PbSnS3 (space group #62) by DFT-PBEsol -> volume of the conventional unit cell 460.1 Å³, number of formula units Z 4
BeF2 (beryllium fluoride) (space group #225) by DFT-PBEsol -> volume of the conventional unit cell 92.25 Å³, number of formula units Z 4, volume per atom 7.687 Å³
Zn7Al (space group #187) by DFT-PBEsol -> volume of the conventional unit cell 117.0 Å³, number of formula units Z 1
Mg3AsN (space group #194) by DFT-r2SCAN -> volume of the conventional unit cell (20 atoms) 308.0 Å³
RuNiSi2 (space group #123) by DFT-r2SCAN -> volume of the conventional unit cell (4 atoms) 46.82 Å³
LiInO2 (lithium indium oxide) (space group #166) by DFT-r2SCAN -> volume of the conventional unit cell (hexagonal axes, Z = 3) 162.2 Å³
CsKMn2Br6 (space group #15) by r²SCAN+U+rVV10 -> volume of the conventional unit cell 1457 Å³, number of formula units Z 4
AgCu7 (space group #166) by EAM (force field) -> volume of the conventional unit cell (hexagonal axes, 24 atoms) 305.0 Å³, volume per atom 12.71 Å³
CeIr3As (space group P4mm) by DFT-PBE -> volume of the conventional unit cell 91.50 Å³, number of formula units Z 1
Sr2HfTiO6 (space group #123) by LDA+U -> volume of the conventional unit cell 125.0 Å³, number of formula units Z 1
high-temperature hexagonal barium aluminate by optPBE-vdW -> volume of the conventional unit cell 214.1 Å³, number of atoms in the cell 14, volume per atom 15.30 Å³
AuGaSe2 (space group #122) by DFT-r2SCAN -> volume of the conventional unit cell (Z = 4) 392.6 Å³
NiBe4B (space group R3m) by DFT-r2SCAN -> volume of the conventional unit cell (hexagonal axes, 18 atoms) 135.4 Å³
cubic strontium germanate by DFT-r2SCAN -> volume of the conventional unit cell 55.00 Å³, number of formula units Z 1, volume per atom 11.00 Å³
Cs2Pb2Br5Cl (space group I4/mmm) by DFT-PBEsol -> volume of the conventional unit cell (20 atoms) 790.1 Å³
CuInTe2 (copper indium telluride) (space group #122) by DFT-HSE06 -> volume of the conventional unit cell (16 atoms) 489.4 Å³
Eu2MgNbO6 (space group #14) by DFT-r2SCAN -> volume of the conventional unit cell 246.8 Å³, number of atoms in the cell 20
NiAuAgIn2 (space group #156) by DFT-r2SCAN -> volume of the conventional unit cell 95.00 Å³, number of formula units Z 1
CdS (cadmium sulphide) (space group #186) by DFT (LDA) -> volume of the conventional unit cell (Z = 8) 387.4 Å³
ZrVRu2 (space group #225) by DFT-HSE06 -> volume of the conventional unit cell 241.1 Å³, number of atoms in the cell 16
Zr2SSe3 (space group Cm) by r²SCAN+D3(BJ) -> volume of the conventional unit cell 241.1 Å³, number of formula units Z 2
MgCd2ZnTe4 (space group #8) by DFT-PBEsol -> volume of the conventional unit cell 519.2 Å³, number of formula units Z 2
Nb2AsP (space group #44) by DFT-PBE -> volume of the conventional unit cell 136.2 Å³, number of formula units Z 2
Ti9Si5Te2 (space group #14) by DFT-PBEsol -> volume of the conventional unit cell (Z = 4) 1028 Å³